Computed values

At the HSE06 level, tetragonal BaSnF4 shows a computed VBM–CBM gap of 4.4 eV. According to HSE06+D3, ZnMnS2 (P3m1) has a formation energy of -1.1 eV/atom. At the LDA level, Al4P3As (P-4m2, #115) shows an effective mass of electrons of 0.31 m_e. At the r²SCAN level, ThBi (Pm-3m, #221) shows a theoretical density of 11.85 g/cm³, an energy relative to competing phases of 87 meV/atom, an E_coh of 4.77 eV/atom and a total density of states (TDOS) at EF of 0.52 per eV per atom.